First-principles data

| Compound | Space group | Case | Theory | Remark | Result |
|---|---|---|---|---|---|
| ThSe2Cl2 | No. 12 | - | HSE06+D3(BJ) | doubtful | harmonic mean of the directional hole effective masses 0.970 m_e |
| Ti4InGaC2 | P-6m2 | - | r2SCAN meta-GGA | - | atomic volume 14.3 Å³/atom |
| NiRhBi2 | P-3m1 | - | r2SCAN meta-GGA | - | number of electrons in occupied 6p states per Bi atom 3.2; EF-referenced center of mass of the occupied Bi 6p partial DOS -3.61 eV |
| CsYZnSe3 | Cmcm | - | r2SCAN+rVV10 | - | band center ε_4p − E_VBM of occupied Se states -1.75 eV |
| Na2Co2MnO6 | C2/m | - | r2SCAN+U shifted to the HSE06 gap | - | photon energy at which the direct absorption coefficient reaches 1 μm⁻¹ 3.77 eV; computed blueshift of the absorption onset from the bandgap 0.13 eV; photon energy at which the direct absorption coefficient reaches 10 μm⁻¹ 4.00 eV; direct absorption coefficient at 589 nm 0.00 per μm; ideal PCE at 0.5 μm absorber thickness (direct transitions only) 0.3 % |
| ZrBiO4 | No. 2 | - | HSE06 hybrid DFT | - | computed bandgap 2.26 eV |
| half-Heusler TiCoAs | F-43m | - | r2SCAN meta-GGA | signs depend on the cell's orientation | second-order nonlinear coefficient d14 8.05 pm/V |
| TiP2S8 | No. 118 | for T = 300 K | r2SCAN+rVV10 | - | median mean free path Λ of thermal energy carriers 31 nm; median group velocity of heat-carrying phonons 1.8 km s⁻¹; median heat-carrier lifetime 14 ps |